First-principles data

With r2SCAN meta-GGA, we obtain for Zr3OsCu (Cmcm) a first-neighbor distance r(Zr–Os) of 2.81 angstrom and a first-neighbor distance r(Zr–Cu) of 2.83 angstrom. Calculations on Ti3SiC2 MAX phase with r2SCAN meta-GGA yield a first-neighbor distance r(Ti–C) of 2.09 angstrom and a first-neighbor distance r(Ti–Si) of 2.70 angstrom. With r2SCAN meta-GGA, we obtain for K5TcO4Cl2 (Amm2) a first-neighbor distance r(Tc–O) of 1.83 angstrom, a first-neighbor distance r(K–O) of 2.66 angstrom and a first-neighbor distance r(K–Cl) of 3.00 angstrom. Calculations on Zr2Pt2Zn3 (C2/m) with r2SCAN meta-GGA yield a smallest zinc–zinc separation d_min of 2.47 angstrom, a first-neighbor distance r(Pt–Zn) of 2.59 angstrom and a first-neighbor distance r(Zr–Pt) of 2.74 angstrom. With r2SCAN meta-GGA, we obtain for Mn3ZnC (Pm-3m) a first-neighbor distance r(Mn–C) of 1.99 angstrom and a first-neighbor distance r(Mn–Zn) of 2.81 angstrom. Calculations on Ag5Al7 (Amm2) with r2SCAN meta-GGA yield a first-neighbor distance r(Ag–Al) of 2.70 angstrom and a smallest aluminum–aluminum separation d_min of 2.78 angstrom. With r2SCAN meta-GGA, we obtain for CaCrIn5 (P4/mmm) a first-neighbor distance r(Cr–In) of 2.84 angstrom, a smallest indium–indium separation d_min of 3.08 angstrom and a first-neighbor distance r(Ca–In) of 3.27 angstrom. Calculations on La6Sn2SbTe3 (C2/m) with r²SCAN+rVV10 yield a first-neighbor distance r(La–Sn) of 3.19 angstrom, a first-neighbor distance r(La–Sb) of 3.23 angstrom and a first-neighbor distance r(La–Te) of 3.30 angstrom. With r²SCAN+rVV10, we obtain for Y8IrGe3Te4 (R-3m) a first-neighbor distance r(Y–Ir) of 2.83 angstrom, a first-neighbor distance r(Y–Ge) of 2.88 angstrom and a first-neighbor distance r(Y–Te) of 3.14 angstrom. Calculations on K3NbF8 (P63mc) with r2SCAN meta-GGA yield a first-neighbor distance r(Nb–F) of 1.95 angstrom and a first-neighbor distance r(K–F) of 2.63 angstrom. With r2SCAN meta-GGA, we obtain for BaSr2In2 (P4/mbm) a first-neighbor distance r(Sr–In) of 3.40 angstrom and a smallest barium–barium separation d_min of 3.82 angstrom. With r²SCAN+U, we obtain for Sr2Mn(BO3)2 (C2/m) a first-neighbor distance r(B–O) of 1.37 angstrom, a first-neighbor distance r(Mn–O) of 2.16 angstrom and a first-neighbor distance r(Sr–O) of 2.59 angstrom.